[PET-OMAD-S (machine-learned potential)] Ga2NAs (P3m1): unit cell volume = 66.62 Å³, number of atoms in the cell = 4
[r²SCAN+rVV10] Cd2Ga4GeAs4Se4 (I-4m2): unit cell volume (Z = 2) = 738.3 Å³, volume per atom = 24.61 Å³
[DFT (PBEsol)] titanium zirconium silicide TiZrSi2 (C2/m): unit cell volume = 127.3 Å³, number of formula units Z = 2
[DFT (PBEsol)] intermetallic NiCu2 (I4/mmm): unit cell volume (6 atoms) = 65.40 Å³
[r²SCAN+rVV10] aluminum tungsten oxide AlWO5 (P21): unit cell volume = 602.6 Å³, number of formula units Z = 8
[r²SCAN+rVV10] nickel zinc silicide Ni8ZnSi2 (Immm): unit cell volume (Z = 2) = 239.3 Å³
[r²SCAN+rVV10] yttrium(III) borohydride (P-43m): unit cell volume (16 atoms) = 174.2 Å³
[HSE06 hybrid DFT] intermetallic Ni2NbSn (Fm-3m): unit cell volume (Z = 4) = 230.6 Å³, volume per atom = 14.41 Å³
[MACE-MPA-0 (machine-learned potential)] lead tin telluride PbSnTe2 (C2/m): unit cell volume = 545.8 Å³, number of atoms in the cell = 16
[r2SCAN meta-GGA] D019 Fe3Sn (P63/mmc): unit cell volume (Z = 2) = 113.4 Å³
[r2SCAN meta-GGA] intermetallic Ti2NbAl3 (Cmmm): unit cell volume = 194.4 Å³, number of formula units Z = 2
[r2SCAN meta-GGA] PdAgSn6 (R-3): unit cell volume (hexagonal axes, Z = 3) = 600.9 Å³, volume per atom = 25.04 Å³
[DFT (PBE)] SiGe (P3m1): unit cell volume = 176.7 Å³, number of formula units Z = 4
[r2SCAN meta-GGA] PtV2Si2 (P4/mbm): unit cell volume = 133.7 Å³, number of atoms in the cell = 10
[DFT (PBE)] CsBaBr2Cl (Pnma): unit cell volume (Z = 4) = 840.6 Å³
[r²SCAN+U] copper gallium chromium oxide Cu3Ga2CrO6 (P63/mcm): unit cell volume (Z = 2) = 263.0 Å³
[r2SCAN meta-GGA] intermetallic AgRu2Al3In (Amm2): unit cell volume (28 atoms) = 433.0 Å³
[SevenNet-0+D3(BJ) (machine-learned potential)] zinc(II) oxide (R3m): unit cell volume (hexagonal axes, Z = 15) = 364.5 Å³
[r²SCAN+rVV10] intermetallic Cr2Ga (P-3m1): unit cell volume (3 atoms) = 40.23 Å³, volume per atom = 13.41 Å³
[DFT (PBEsol)] intermetallic FePt3 (I4/mmm): unit cell volume (Z = 2) = 114.5 Å³, volume per atom = 14.31 Å³
[DFT (PBE)] erbium nickel germanide ErNi9Ge4 (I4/mcm): unit cell volume (56 atoms) = 732.5 Å³, volume per atom = 13.08 Å³
[PET-OMat-S (machine-learned potential)] intermetallic SrPd2Ga (Pmmn): unit cell volume (Z = 2) = 181.1 Å³
[r2SCAN meta-GGA] intermetallic Sc3CoPt2 (Cmmm): unit cell volume (24 atoms) = 410.4 Å³, volume per atom = 17.10 Å³
[PET-OMat-S (machine-learned potential)] intermetallic Ba4Sn2Bi5 (P2/m): unit cell volume = 429.6 Å³, number of formula units Z = 1, volume per atom = 39.06 Å³
[r2SCAN meta-GGA] sodium niobium nitride NaNbN2 (Cm): unit cell volume = 96.72 Å³, number of formula units Z = 2, volume per atom = 12.09 Å³
[r2SCAN meta-GGA] intermetallic FeRhCu2 (I-4m2): unit cell volume (8 atoms) = 99.02 Å³
[DFT (PBEsol)] intermetallic FePdCu2 (P4mm): unit cell volume (Z = 1) = 49.02 Å³
[r2SCAN meta-GGA] Ca2Ni3Rh (R-3m): unit cell volume (hexagonal axes) = 281.2 Å³, number of atoms in the cell = 18
[r²SCAN+rVV10] Ag2AlBSe4 (I-4): unit cell volume (Z = 2) = 344.6 Å³
[PET-OMat-S (machine-learned potential)] intermetallic Pt4AgZnIn2 (P4/mmm): unit cell volume (Z = 1) = 133.9 Å³, volume per atom = 16.74 Å³
[DFT (PBEsol)] intermetallic MgY2NiCu (Cmmm): unit cell volume = 403.3 Å³, number of formula units Z = 4
[HSE06 hybrid DFT] intermetallic UPb3 (P4/mmm): unit cell volume = 115.9 Å³, number of atoms in the cell = 4, volume per atom = 28.97 Å³